Calculated properties

r2SCAN run on chromium antimony triselenide (Pnma), nickel substitutional on chromium, 1 of 8 replaced finished: substitution energy = 1.76 eV
MACE-MPA-0 (machine-learned potential) run on wurtzite-derived magnesium germanium nitride, bismuth substitutional on magnesium, 1 of 8 replaced finished: substitution energy = 4.00 eV
rev-vdW-DF2 run on orthorhombic Sb2Se3 (Pnma), I substituting for Se (3-fold site), 1 in 24 finished: substitution energy = 0.15 eV
SevenNet-0 (machine-learned potential) run on Pb7SnS6Se2 (P-1), Cu substituting for Pb (next to 5 S and 1 Se), 1 in 14 finished: substitution energy = 0.89 eV
HSE06 run on B2 IrAl (Pm-3m), nickel substitutional on iridium, 1 of 16 replaced (remark: doubtful) finished: substitution energy = 1.10 eV